{"formula": "BaInMoF6 (barium indium molybdenum fluoride)", "sg": "#147", "xc": "r2SCAN+U", "Ba 5p PDOS per atom integrated over occupied states": 5.9, "band center ε_5p − E_VBM of occupied Ba states [eV]": -11.81, "In 5s PDOS per atom integrated over occupied states": 1.8, "band center ε_5s − E_VBM of occupied In states [eV]": -1.63, "In 5p PDOS per atom integrated over occupied states": 0.4, "band center ε_5p − E_VBM of occupied In states [eV]": -4.54}
{"formula": "amorphous W0.33Ni0.25P0.25B0.17", "xc": "r²SCAN", "remark": "a learned potential made the glass", "harmonic specific heat at 100 K [kJ/(kg K)]": 0.136, "harmonic specific heat at 150 K [kJ/(kg K)]": 0.184, "harmonic specific heat at 200 K [kJ/(kg K)]": 0.215, "harmonic specific heat at 250 K [kJ/(kg K)]": 0.236, "harmonic specific heat at room temperature [kJ/(kg K)]": 0.250, "harmonic specific heat at 400 K [kJ/(kg K)]": 0.266}
{"formula": "Mo4Rh3Pt intermetallic", "sg": "#35", "xc": "PET-OMat-S (machine-learned potential)", "lowest optical phonon frequency at Γ (imaginary shown as negative) [cm^-1]": 107.5}
{"formula": "ZrSe3 (zirconium selenide)", "sg": "#63", "case": "P = 4 GPa", "xc": "r2SCAN+D3(BJ)", "distance from Zr to its farthest first-shell neighbor [Å]": 2.811, "ΔV/V0 [%]": -8.127}
{"formula": "Ti2MnB2 (titanium manganese boride)", "sg": "#127", "xc": "r²SCAN", "reflectance at a wavelength of 450 nm [%]": 58, "reflectance at a wavelength of 550 nm [%]": 55, "reflectance at a wavelength of 633 nm [%]": 53, "reflectance at a wavelength of 650 nm [%]": 53}
{"formula": "Hf2NbFe", "sg": "P4/mmm", "xc": "r²SCAN", "Curie temp. [K]": 332, "T_ord (mean field) [K]": 454, "paramagnetic Curie temperature θp [K]": 454}
{"formula": "TlCuHfS3 (thallium copper hafnium sulfide)", "sg": "#63", "xc": "r²SCAN", "Hf a-axis RMS displacement at 298 K [Å]": 0.077, "rms displacement of Hf along the b axis at 298 K [Å]": 0.101, "u_rms of Hf along c at 298 K [Å]": 0.088, "S a-axis RMS displacement at 298 K [Å]": 0.088, "rms displacement of S along the b axis at 298 K [Å]": 0.098, "u_rms of S along c at 298 K [Å]": 0.089}
{"formula": "MgZnO2 (magnesium zinc oxide)", "sg": "#123", "case": "P = 5 GPa", "xc": "GGA-PBEsol", "average volume per atom [Å3/atom]": 9.3}
{"formula": "Sc11Nb3O24 (scandium niobium oxide)", "sg": "#1", "case": "Mg substituting for Sc (Mg_Sc), site at 0.02 0.8 0.68, multiplicity 1, Wyckoff letter a", "xc": "HSE", "charge-state transition level (2+/+) referenced to the VBM [eV]": 0.74, "charge-state transition level (2+/+) under the CBM [eV]": 4.06, "charge-state transition level (+/-) referenced to the VBM [eV]": 1.01, "charge-state transition level (+/-) under the CBM [eV]": 3.79}
{"formula": "Zn3CrN4 (zinc chromium nitride)", "sg": "#31", "xc": "r²SCAN", "remark": "signs depend on the cell's orientation", "piezo constant e15 [C/m²]": 0.16, "piezo constant e24 [C/m²]": 0.43, "piezo constant e31 [C/m²]": 0.47, "piezo constant e32 [C/m²]": 0.31, "piezo constant e33 [C/m²]": -0.69}
{"formula": "K2N3Br", "sg": "P4/mbm", "xc": "optB88-vdW", "average volume per atom [Å3/atom]": 20.8}
{"formula": "LaTa7O19", "sg": "P-6c2", "case": "(0001) surface, ending in half a plane of O over O, from the bulk band edges", "xc": "HSE", "E_vac − E_VBM [eV]": 10.11}